{"formula": "TiZrSe3Te", "sg": "P3m1", "xc": "r2SCAN+rVV10", "volume of the conventional unit cell [Å³]": 151.7, "number of atoms in the cell": 6, "volume per atom [Å³]": 25.29}